Computed values

Task: estimate the r²SCAN result for V<sub>3</sub>Mo<sub>2</sub>B<sub>6</sub> (Cmmm, #65).
Answer: magnetic moment 0.00 μB per atom

Q: What does r2SCAN+U give for NiO (P6<sub>3</sub>/mmc, #194)?
A: The saturation magnetic polarisation J<sub>s</sub> is 0.00 T and the min(E<sub>non</sub>-FM) − E<sub>FM</sub> is -102 meV per magnetic atom.

Task: estimate the GGA-PBEsol result for InAlSb<sub>2</sub> (P-4m2, #115) (remark: without LO-TO splitting).
Answer: highest optical phonon frequency at Γ 308 1/cm

Q: What does r2SCAN+rVV10 give for BaPd<sub>2</sub>P<sub>2</sub> (I4/mmm, #139)?
A: The D<sub>calc</sub> is 6.61 g/cc, the E<sub>coh</sub> is 4.48 eV per atom and the N(E<sub>F</sub>) is 0.622 per eV per atom.

Task: estimate the GFN1-xTB (tight binding) result for SnSi<sub>3</sub> (P3m1, #156).
Answer: mean atomic volume 24.4 A^3/atom

Q: What does r2SCAN+rVV10 give for Tl2PbSe2 (P-3m1)?
A: The energy of exfoliation is 23.5 meV/Å^2.

Q: What does r2SCAN+rVV10 give for LiAl(CN2)2 (C2/m)?
A: The magnetic moment is 0.00 μB per atom.

Task: estimate the r2SCAN+rVV10 result for Cs<sub>2</sub>PtTe<sub>2</sub> (Immm, #71).
Answer: D<sub>calc</sub> 6.35 g/cc, signed distance to the hull of all other phases (positive above) -49 meV per atom and E<sub>coh</sub> 3.52 eV per atom

Task: estimate the r²SCAN result for FeAlO(PO<sub>4</sub>) (C2/m, #12).
Answer: mean atomic volume 11.6 A^3/atom

Task: estimate the r²SCAN result for Gd2LuSi2H4 (Cmmm).
Answer: D<sub>calc</sub> 7.27 g/cc, E<sub>coh</sub> 4.18 eV per atom and N(E<sub>F</sub>) 0.19 per eV per atom

Task: estimate the r²SCAN result for Rb(AsF<sub>3</sub>)(BF<sub>4</sub>) (P1, #1).
Answer: D<sub>calc</sub> 3.20 g/cc, signed distance to the hull of all other phases (positive above) 21 meV per atom and E<sub>coh</sub> 4.44 eV per atom

Task: estimate the GGA-PBEsol result for Hf<sub>5</sub>Pb<sub>3</sub>O (P6<sub>3</sub>/mcm, #193).
Answer: magnetic moment 0.00 μB per atom

Task: estimate the LDA result for AlB2-type LuB2 (P6/mmm).
Answer: elastic tensor component C<sub>13</sub> 91.16 GPa, elastic tensor component C<sub>33</sub> 383.7 GPa, elastic tensor component C<sub>44</sub> 199.9 GPa, ν<sub>VRH</sub> 0.134, polycrystalline longitudinal elastic wave velocity v<sub>l</sub> 6.684 km s⁻¹ and v<sub>t</sub> (polycrystal) 4.344 km s⁻¹

Task: estimate the r²SCAN result for U3Ir3In3H2 (P-62m).
Answer: D<sub>calc</sub> 13.69 g/cc, E<sub>coh</sub> 5.01 eV per atom and N(E<sub>F</sub>) 0.694 per eV per atom

Q: What does HSE06+D3 give for ZrO2 (P-3m1)?
A: The magnetic moment is 0.00 μB per atom.

Task: estimate the r²SCAN result for ReCo<sub>2</sub>Pd<sub>2</sub> (P6<sub>3</sub>/mmc, #194).
Answer: mean atomic volume 13.4 A^3/atom